First-principles data

[r2SCAN] Cu9Mg2Sr (P63/mmc, #194): interband ε_2 at 3 eV = 7.1, interband ε_2 at 5 eV = 4.3